Computed values

crystal	space group	method	result
In4AuPt	P4/mmm	r²SCAN	cell volume (Z = 1) 136.1 Å³; volume per atom 22.68 Å³
FePt2Ge	Fm-3m	PBEsol	cell volume 230.7 Å³; number of formula units Z 4
Ga2RuV5	P-4m2	BEEF-vdW	cell volume (Z = 1) 109.0 Å³
Cu2RhTi	I4/mmm	r2SCAN+rVV10	cell volume 102.7 Å³; number of formula units Z 2; volume per atom 12.83 Å³